First-principles data

According to optPBE-vdW, hexagonal LaB8 [P6/mmm, hexagonal] has a volume of the unit cell (9 atoms) of 139.0 Å³.

At the MACE-MPA-0 (machine-learned potential) level, trigonal Ti6NO2 [P-31m, trigonal] shows a volume of the unit cell (9 atoms) of 110.2 Å³.

According to r2SCAN meta-GGA, tetragonal ZnO [I4/m, tetragonal] has a volume of the unit cell (16 atoms) of 224.3 Å³ and a volume per atom of 14.02 Å³.

At the r2SCAN meta-GGA level, tetragonal Ga8AuRb3 [I-4m2, tetragonal] shows a volume of the unit cell (24 atoms) of 591.6 Å³ and a volume per atom of 24.65 Å³.

According to r2SCAN meta-GGA, KUO3Br [Cmcm] has a volume of the unit cell (Z = 4) of 517.7 Å³ and a volume per atom of 21.57 Å³.

According to r²SCAN+rVV10, monoclinic ZrScSr2As4 [P2/m, monoclinic] has a volume of the unit cell (Z = 1) of 199.4 Å³.

According to DFT (PBEsol), tetragonal Al2Cu4Ni [I4mm, tetragonal] has a volume of the unit cell (Z = 2) of 171.3 Å³ and a volume per atom of 12.24 Å³.

At the r²SCANh level, monoclinic Y2C3N6 [C2/m, monoclinic] shows a volume of the unit cell of 279.4 Å³ and a number of atoms in the cell of 22.